First-principles data

| crystal | symmetry | functional | remark | result |
|---|---|---|---|---|
| Fe2VB2 | Pmmn, no. 59 | r2SCAN | the magnetic order is undecided | total magnetic moment 5.0 μB per formula unit |
| magnesioferrite (magnesium ferrite) | - | HSE06 | not the ground state | magnetic moment 10.00 μB per formula unit |
| AlFe3Mn | P2_1/c, no. 14 | r2SCAN | - | net magnetic moment 10.83 μB per formula unit |
| Sc4ZrRh | C2/m | r2SCAN | - | magnetic moment per formula unit 0.19 μB |
| 1T-iron(II) iodide | - | HSEsol | in its own antiferromagnetic order | total magnetic moment 0.00 μB per formula unit |
| Ta3GeC | Pnma, no. 62 | r2SCAN | - | magnetic moment 0.00 μB/formula unit |
| rutile VO2 | P42/mnm | PBEsol | - | magnetic moment per formula unit 1.00 μB |
| KSiAsTe | Pca21 | r2SCAN | - | total magnetic moment per formula unit 0.00 μB |
| InCoNi | P6_3/mmc, no. 194 | PBEsol | another spin order may be lower | magnetic moment 0.97 μB/formula unit |
| Fe25Si9 | P-3 | r2SCAN | - | magnetic moment 57.27 μB per formula unit |
| B1 chromium nitride | - | PBE | not the ground state | magnetic moment 2.60 μB/formula unit |
| TiNbO4 | I-4m2 | HSE03 | - | net moment m per formula unit 0.72 μB |